Computed values

r2SCAN+rVV10 predicts that H2SiCO (Pnma) (remark: no self-trapped carrier was found) has a self-trapped hole (STH) binding energy of 0.00 eV.